Calculated properties

Compound & Space group & Functional & Remark & Result \\
\hline
AuSn & P6/mmm & HSE06 & doubtful: it relaxed to a cell whose proportions differ from the given one's by over 8% & unit-cell volume (Z = 3) 145.8 Å³; volume per atom 24.30 Å³ \\
RuMo$_5$ & P-3m1 & r2SCAN+rVV10 & - & unit-cell volume (6 atoms) 91.26 Å³ \\
tetragonal tungsten trioxide & P4/nmm & PET-OMat-S (machine-learned potential) & - & unit-cell volume (8 atoms) 114.8 Å³ \\
rock-salt CdS & Fm-3m & SevenNet-l3i5 (machine-learned potential) & - & unit-cell volume 166.9 Å³; number of formula units Z 4; volume per atom 20.86 Å³ \\